{"formula": "ScTaFe4", "sg": "F-43m", "xc": "DFT-r2SCAN", "ε′(633 nm)": -1.1, "Im(ε) at 633 nm": 33}
{"formula": "Nb2RhSe6", "sg": "C2/m", "xc": "r2SCAN+rVV10", "ε′(633 nm)": 9.7, "Im(ε) at 633 nm": 11}
{"formula": "La2Ru3PtGe4", "sg": "P-4m2", "xc": "DFT-r2SCAN", "ε′(633 nm)": 6.3, "Im(ε) at 633 nm": 16}
{"formula": "Ba2MgGa2", "sg": "C2/m", "xc": "DFT-r2SCAN", "ε′(633 nm)": 3.4, "Im(ε) at 633 nm": 17}